{"formula": "tetragonal Sr₃CaSn₂", "sg": "P4₂/mcm", "xc": "DFT (r2SCAN)", "unit-cell volume (12 atoms) [Å³]": 492.1, "volume per atom [Å³]": 41.01}
{"formula": "tetragonal NiPtAg₂Au₄", "sg": "P4/mmm", "xc": "DFT (PBEsol)", "unit-cell volume (Z = 2) [Å³]": 254.2}
{"formula": "cubic GeBr₂Cl₂", "sg": "F-43m", "xc": "r2SCAN+rVV10", "cell volume [Å³]": 1284, "number of atoms in the cell": 40}
{"formula": "orthorhombic InAl₃AsBi₃", "sg": "Amm2", "xc": "DFT (r2SCAN)", "unit cell volume [Å³]": 499.0, "number of atoms in the cell": 16, "volume per atom [Å³]": 31.19}
{"formula": "CuGaCl4", "sg": "P2/m", "xc": "PBE+D3(BJ)", "unit-cell volume (6 atoms) [Å³]": 126.2, "volume per atom [Å³]": 21.03}
{"formula": "monoclinic PaCI", "sg": "C2/m", "xc": "r2SCAN+rVV10", "volume of the unit cell [Å³]": 290.8, "number of atoms in the cell": 12}
{"formula": "ω-Ti", "xc": "DFT (r2SCAN)", "volume of the conventional unit cell (3 atoms) [Å³]": 51.10}
{"formula": "tetragonal V₃Re", "sg": "P4/mmm", "xc": "DFT (PBEsol)", "unit-cell volume (4 atoms) [Å³]": 52.85}
{"formula": "tetragonal Cu₂MgGeTe₄", "sg": "I-42m", "xc": "DFT (r2SCAN)", "volume of the unit cell (Z = 2) [Å³]": 455.0, "volume per atom [Å³]": 28.44}
{"formula": "Gd2Co2Si3Ge3", "sg": "C2", "xc": "hybrid DFT (HSE06)", "cell volume [Å³]": 329.8, "number of formula units Z": 2}
{"formula": "MgTa2N4", "sg": "I-42d", "xc": "DFT (r2SCAN)", "unit-cell volume (28 atoms) [Å³]": 341.3}
{"formula": "tetragonal HfSiSe", "sg": "P4/nmm", "xc": "DFT (PBEsol)", "unit-cell volume [Å³]": 105.4, "number of formula units Z": 2}
{"formula": "tetragonal TaTi₂NbAl₄", "sg": "I4/mmm", "xc": "DFT (PBEsol)", "conventional cell volume (48 atoms) [Å³]": 772.3}
{"formula": "tetragonal Ti₂VSb", "sg": "P4₂/mmc", "xc": "DFT (r2SCAN)", "cell volume (8 atoms) [Å³]": 135.6}
{"formula": "Rh3AsP", "sg": "I212121", "xc": "DFT (r2SCAN)", "unit cell volume (20 atoms) [Å³]": 292.5, "volume per atom [Å³]": 14.63}
{"formula": "tetragonal Sc₄IrAg₃", "sg": "P4/mmm", "xc": "DFT (PBEsol)", "cell volume [Å³]": 148.3, "number of atoms in the cell": 8}
{"formula": "tetragonal Mo₂VO₆", "sg": "P4₂/mnm", "xc": "DFT (PBEsol)", "remark": "doubtful", "unit cell volume [Å³]": 187.7, "number of atoms in the cell": 18, "volume per atom [Å³]": 10.43}
{"formula": "rhombohedral Mn₃MoO₆", "sg": "R-3", "xc": "DFT (r2SCAN)", "unit cell volume (hexagonal axes, 60 atoms) [Å³]": 693.7}
{"formula": "triclinic NiPd₂Zn₉", "sg": "P-1", "xc": "DFT (r2SCAN)", "cell volume (12 atoms) [Å³]": 164.5}
{"formula": "trigonal NaCeVF₆", "sg": "P-31c", "xc": "r2SCAN+U", "unit cell volume [Å³]": 263.3, "number of atoms in the cell": 18}
{"formula": "orthorhombic Cu₃Si₅P₈", "sg": "Pmm2", "xc": "DFT (r2SCAN)", "unit cell volume [Å³]": 284.2, "number of atoms in the cell": 16}
{"formula": "cubic Rh₂AgGe", "sg": "Fm-3m", "xc": "rSCAN", "unit cell volume (Z = 4) [Å³]": 232.3, "volume per atom [Å³]": 14.52}
{"formula": "tetragonal TaNi₂Si₂", "sg": "I4/mmm", "xc": "hybrid DFT (HSE06)", "volume of the unit cell (Z = 2) [Å³]": 126.0}
{"formula": "monoclinic Cd₅HgTe₆", "sg": "C2", "xc": "Stillinger-Weber (force field)", "conventional cell volume (Z = 2) [Å³]": 814.4, "volume per atom [Å³]": 33.93}
{"formula": "Be8B2Cl5F17", "sg": "Pm", "xc": "DFT (r2SCAN)", "unit cell volume (32 atoms) [Å³]": 552.0}
{"formula": "monoclinic YTl₂BiSe₄", "sg": "P2/m", "xc": "DFT (PBEsol)", "cell volume (Z = 1) [Å³]": 227.3, "volume per atom [Å³]": 28.41}
{"formula": "rutile NbO₂", "xc": "SevenNet-l3i5 (machine-learned potential)", "cell volume V [Å³]": 73.40, "number of atoms in the cell": 6}
{"formula": "monoclinic AgZnGaAl₂", "sg": "P2₁/m", "xc": "DFT (r2SCAN)", "volume of the unit cell (10 atoms) [Å³]": 168.8}
{"formula": "tetragonal Ca₄Hf₃O₁₀", "sg": "I4/mmm", "xc": "MACE-MPA-0 (machine-learned potential)", "unit cell volume [Å³]": 477.4, "number of atoms in the cell": 34}
{"formula": "cubic CoCd₂TeO₆", "sg": "Fm-3m", "xc": "PET-OMat-S (machine-learned potential)", "volume of the unit cell [Å³]": 493.1, "number of formula units Z": 4, "volume per atom [Å³]": 12.33}
{"formula": "YSi2", "sg": "P6/mmm", "xc": "BLYP", "unit cell volume (Z = 1) [Å³]": 61.31, "volume per atom [Å³]": 20.44}
{"formula": "tetragonal Ga₃Al₂Sb₅", "sg": "I-4m2", "xc": "DFT (r2SCAN)", "cell volume [Å³]": 582.0, "number of formula units Z": 2, "volume per atom [Å³]": 29.10}